| Crystal | Symmetry | System | Theory | Remark | Result |
|---|---|---|---|---|---|
| CuAg4In | P4/mmm | - | DFT (r2SCAN) | - | theoretical energy band gap 0.00 eV |
| AlPd3La4 | Pmm2 | - | DFT (r2SCAN) | - | g(EF) 0.77 per eV per atom |
| MoNb4Ti | P-3m1 | - | DFT (r2SCAN) | - | size of the Mo NMR quadrupolar coupling CQ 0.831 MHz; maximum molybdenum nuclear quadrupole resonance (NQR) frequency 0.249 MHz |
| BiGd3O3 | C2/m | T/K = 600 | DFT (r2SCAN) | - | third-order anharmonic force in classically sampled thermal configurations as a percent of the harmonic force 25; percent 4-phonon contribution to τ⁻¹ of heat-carrying phonons 14; 100 × κC/(κP + κC) 21 |
| CdPd2Ni | P4/mmm | - | DFT (PBEsol) | - | shear elastic modulus 50 GPa; modulus of elasticity 137 GPa |
| CuPd(110) on CaCO3(10−14) (calcite structure) | - | - | r2SCAN+rVV10 with HSE06 band edges | - | electron injection barrier 3.96 eV |
| Ti2TaSe6 | C2/m | - | HSE06+D3(BJ) | - | theoretical energy band gap 0.00 eV |
| C17H23NO4 | P1 | - | r2SCAN+rVV10 | - | average Bader volume per C atom 8.6 Å^3; average Bader volume per H atom 6.0 Å^3; average Bader volume per O atom 14.1 Å^3; average Bader volume per N atom 11.0 Å^3 |
| CaIn2Sb2 | P63/mmc | - | r2SCAN+rVV10 | - | bulk modulus K 44 GPa |
| Rh2Se3 | Pbcn | - | hybrid DFT (HSE06) | - | theoretical smallest direct gap 0.24 eV; theoretical band gap with SOC 0.16 eV; theoretical smallest same-k valence-to-conduction gap with SOC 0.16 eV |
| Pt5Rh6Ta | Cmmm | - | DFT (r2SCAN) | - | unit-cell edge length a 3.894 angstrom; cell parameter along the b axis 11.64 angstrom; unit-cell parameter c 7.737 angstrom |
| InAl3As3Sb | P3m1 | - | PET-OMat-S (machine-learned potential) | - | average volume per atom 26.6 Å3/atom |
| GaNiMgSc | F-43m | - | DFT (r2SCAN) | metallic, and in good metals electrons carry most of the heat | B/G ratio 2.12; vl 5.42 km/s; S-wave velocity VS 2.92 km/s; mean sound speed 3.26 km/s; θ_Debye 383 K; κ_min 0.98 W m-1 K-1 |
| hcp Os(0001) on top of cubic Nb3Sn(111) | - | - | r2SCAN+rVV10 | - | work of separation W_sep 4.82 J/m2; shortest interatomic distance across the interface 2.51 angstrom; work function of Os minus that of Nb3Sn 1.61 eV |
| PaBa2Br8 | C2/m | - | hybrid DFT (HSE06) | - | theoretical smallest direct gap 3.19 eV |
| BeS (beryllium sulphide) | P6_3mc | - | DFT (r2SCAN) | - | S 3p orbital occupancy per atom 4.5; DOS-weighted average of E − E_VBM over occupied S 3p states -2.75 eV |
| SnTiO4 | I4_1md | point defect N_O, crystallographic site 8b, atomic coordinates (0, 0.2, 0.24) | r2SCAN with HSE06 band edges | - | ZPL energy for electron capture by the 0 charge state 1.82 eV; dFC (electron capture, initial charge state 0) 1.22 eV; average vibrational quantum for electron capture by a centre of charge 0 59 meV; lower-bound estimate of the Huang–Rhys parameter S for electron trapping in charge state 0 20.7; configuration-coordinate crossing-point barrier for electron capture by the 0 charge state 0.08 eV |
| TiNi3S4 | P-43m | - | DFT (r2SCAN) | - | dNN(Ti–S) 2.26 angstrom; dNN(Ni–S) 2.29 angstrom |
| FeMgY | Cmcm | - | DFT (r2SCAN) | - | maximum spin moment within an atomic sphere 2.60 μ_B |
| MnCuYGe2 | I-4m2 | uniaxial strain ε = +1.5% along [110] | MACE-MPA-0 (machine-learned potential) | without LO-TO splitting | highest phonon wavenumber at q = 0 (without LO–TO splitting) 222 1/cm |
| AlPSe4 | P-42c | - | r2SCAN+rVV10 | - | shear elastic modulus 9.6 GPa; modulus of elasticity 24.8 GPa; ν 0.29; theoretical density 3.76 g/cm3; B 17.4 GPa; universal elastic anisotropy (AU) 4.4 |
| Zn4Ag3MgLa2 | P-4m2 | - | DFT (r2SCAN) | - | formation energy from the elements -0.25 eV atom⁻¹ |
| Al13Fe4 | C2/m | - | DFT (r2SCAN) | - | 44 component of the elastic stiffness tensor in Voigt notation 90.6 GPa; 55 component of the elastic stiffness tensor in Voigt notation 71.6 GPa; 66 component of the elastic stiffness tensor in Voigt notation 77.2 GPa; 15 component of the elastic stiffness tensor in Voigt notation 5.4 GPa; 25 component of the elastic stiffness tensor in Voigt notation -19.4 GPa; 35 component of the elastic stiffness tensor in Voigt notation 22.4 GPa |
| ordered SnS1.5Se0.25Te0.25 | R3m | - | DFT (r2SCAN) | - | conduction-band effective mass 0.39 m0 |
| RhNiMg4 | Cmmm | biaxial ε∥ = -1%, (010) plane | hybrid DFT (HSE06) | - | lowest zone-center optical phonon frequency (negative if imaginary) 144.1 1/cm |
| ordered In0.75Al0.25Bi | P-43m | - | PET-OMat-S+D3(BJ) (machine-learned potential) | - | bulk modulus K 35 GPa |
| cubic TiC(100) on top of hexagonal Ba4Ta2O9(0001) | - | - | r2SCAN+rVV10 | - | shortest interatomic distance across the interface 3.15 angstrom; interface dipole barrier 1.12 eV |
| Pt2Pd4La | I4/mmm | - | DFT (r2SCAN) | - | formation energy from the elements -0.58 eV atom⁻¹ |
| HgCa2F6 | Immm | - | PET-MAD-S 1.6 (machine-learned potential) | - | lowest zone-center optical phonon frequency (negative if imaginary) 97.77 1/cm |
| YScAl2 | Fm-3m | - | DFT (r2SCAN) | - | Y 4d orbital occupancy per atom 2.5; centre of gravity of the occupied Y 4d states with respect to the Fermi energy -2.36 eV; Sc 3d orbital occupancy per atom 1.8; centre of gravity of the occupied Sc 3d states with respect to the Fermi energy -1.70 eV; Al 3p orbital occupancy per atom 2.2; centre of gravity of the occupied Al 3p states with respect to the Fermi energy -2.49 eV |
| C22H15NOS | P-1 | - | r2SCAN+rVV10 | - | average partial charge on carbon by Bader partitioning 0.06 e; average partial charge on hydrogen by Bader partitioning 0.06 e; average partial charge on oxygen by Bader partitioning -1.16 e; average partial charge on nitrogen by Bader partitioning -1.23 e; average partial charge on sulfur by Bader partitioning 0.26 e |
| Mn2BaGe2 | I4/mmm | biaxial ε∥ = +2%, (001) plane | MVS | - | magnetic moment 1.42 μB/atom |